Computed values

Ba2PN3 (space group P-1), electrons by r2SCAN + spin-orbit coupling => (S²σ/τ)_max at room temperature 9.6 ×10¹⁰ W/(m K² s), (S²σ/τ)_max at T = 600 K 28 ×10¹⁰ W/(m K² s), (S²σ/τ)_max at T = 900 K 48 ×10¹⁰ W/(m K² s)
SrFe2(SeO3)4 (space group #10), 300 K by r2SCAN+U => phonon frequency below which 50% of the heat is carried for a grain size of 100 nm 59 cm^-1, phonon frequency below which 90% of the heat is carried for a grain size of 100 nm 209 cm^-1
1T-platinum disulfide (space group #164), [11-20]–[0001] shear strain: +4.5% by HSE06+D3 => avg. NN distance rNN 2.366 angstrom, shortest S–neighbor distance in the first coordination shell 2.366 angstrom, largest S–ligand distance in the first coordination shell 2.373 angstrom
Ta2Nb2In (space group C2/m) by r2SCAN (remark: metallic, and in good metals electrons carry most of the heat) => K/G 2.71, longitudinal sound velocity 4.56 km/s, vt 2.27 km/s, vm 2.54 km/s, θ_Debye 285 K, amorphous limit of the lattice thermal conductivity 0.72 W/m-K
BiGa3O6 (space group #62) by r2SCAN+rVV10 => density ρ 7.78 g/cc, energy relative to the most stable decomposition products 55 meV per atom, cohesive energy (E_coh) 4.78 eV/atom
ScMnCuPt (space group #216) by r2SCAN => density of states within about 0.2 eV of the Fermi energy 0.529 states/eV per atom, mean carrier speed at the Fermi energy 6.136 10⁵ m/s, electron spin polarization in an energy window around EF -4.73 %, largest atomic spin magnetic moment 4.223 μ_B
cubic Laves phase ZrV2 by rVV10 => longitudinal velocity of sound 4.89 km/s, transverse speed of sound 1.18 km/s, θ_Debye 156 K [experimental value: Debye temperature = 219 K (Laves phase, calorimetric)]
molybdenum dioxide (MoO2) (space group #225), 600 K by r2SCAN+U => Λ_median of heat-carrying phonons 21 nm, median speed of heat-carrying phonons 5.0 km/s, median lifetime of heat-carrying phonons 4.3 ps
Y2HfN3 (space group #71) by r2SCAN => ΔHf -2.0 eV/atom
CrSb(PO4)2(010) surface (space group #11), terminated by 2 O, with CrSbP2O4 beneath by r2SCAN+U => surface energy γ 0.5 J m⁻²
FePd5 (space group P-62m) by r2SCAN => mean onsite force constant of the iron atoms 70 N/m, mean onsite force constant of the palladium atoms 147 N/m
kesterite CZTSe, copper-site lithium (site 1 of 2), 1 out of 8 by HISS => calculated energy gap between occupied and unoccupied states 1.558 eV